Computed values

Ba2CaTeO6 (Fm-3m) by Meep, on r2SCAN with the gap of HSE06 => efficiency of a flat lens's zone at 532 nm 21 %